DFT results

Sc6GeP2S3 in C2/m was studied in r²SCAN, where its formation energy equals -1.82 eV/atom.
Ta2Mn2Ir3Rh in Fmmm was studied in GGA-PBEsol, where its formation energy equals -0.48 eV/atom.
Within r2SCAN+U, CsTlNiF6 in Imma is found to have a formation energy of -2.38 eV/atom.
AlGeSe in R-3m was studied in HSE, where its formation energy equals -0.59 eV/atom.
Li2O2 in C2/m was studied in r²SCAN, where its formation energy equals -1.50 eV/atom. In experiments on Li2O2 (P63/mmc), the formation enthalpy is -636 kJ/mol (298 K).
ScPdGa in Pnma was studied in r²SCAN, where its formation energy equals -0.89 eV/atom.
Ti6P2N in C2/m was studied in r²SCAN, where its formation energy equals -1.25 eV/atom.
CsHgRuCl6 in P312 was studied in r2SCAN+rVV10, where its formation energy equals -1.16 eV/atom.
Within GGA-PBEsol, Be3HgTe4 in P-43m is found to have a formation energy of -0.24 eV/atom.
CoRh3As4S4 in R3 was studied in WC (remark: doubtful: it includes the strain energy of another functional's geometry), where its formation energy equals -0.64 eV/atom.
NpB2O6 in C2 was studied in r2SCAN+rVV10, where its formation energy equals -2.76 eV/atom.
Within HSE06+D3(BJ), Ta2NbSnS8 in Pmm2 is found to have a formation energy of -0.95 eV/atom.
Within SevenNet-0 (machine-learned potential), ordered NdCd0.5Hg0.5 in P4/mmm (superlattice with a 1 + 1 repeat) is found to have a formation energy of -0.41 eV/atom.
Within r²SCAN, PdIrVS4 in Imma is found to have a formation energy of -0.67 eV/atom.
Within r2SCAN+rVV10, Pt2SnTe3 in P-3m1 is found to have a formation energy of -0.43 eV/atom.
CaBeZn2S4 in P3m1 was studied in HSE, where its formation energy equals -1.15 eV/atom.
LaTi2Al20 in Fd-3m was studied in r2SCAN+D4, where its formation energy equals -0.25 eV/atom.
Rb2Te2 in Pbam was studied in vdW-DF-cx, where its formation energy equals -0.86 eV/atom.
Within HSE, BiGa2Al3As6 in P3m1 is found to have a formation energy of -0.38 eV/atom.
Within r²SCAN, ZrCuSiAs in P4/nmm is found to have a formation energy of -0.68 eV/atom.
Within r²SCAN, K2OsF6 in P-3m1 is found to have a formation energy of -2.52 eV/atom.
Within MACE-MPA-0 (machine-learned potential), Ga2B3NP4 in R3m (remark: doubtful: it relaxed to a cell whose proportions differ from the given one's by over 8%) is found to have a formation energy of 0.02 eV/atom.
K2SnH6 in Fm-3m was studied in GGA-PBEsol, where its formation energy equals -0.02 eV/atom.
Zr4Si3Sb5 in P-4m2 was studied in r²SCAN, where its formation energy equals -0.62 eV/atom.